We ran r2SCAN on AlCo₃Pt₂ in P4/mmm (remark: another spin order may be lower) and found that its magnetic moment per formula unit is 5.74 μB.